1. PbZn4Se5 (No. 139): MACE-MPA-0 (machine-learned potential) cell volume V (Z = 2) 436.1 Å³, volume per atom 21.80 Å³
2. ε-GaTe: PET-OMat-S+D3(BJ) (machine-learned potential) unit-cell volume (Z = 4) 238.2 Å³
3. Y2NbVO8 (I-4m2): PET-MAD-S 1.6 (machine-learned potential) cell volume V 334.8 Å³, number of formula units Z 2
4. CoTiRhSe4 (No. 8): MACE-MPA-0 (machine-learned potential) unit-cell volume 254.9 Å³, number of formula units Z 2, volume per atom 18.20 Å³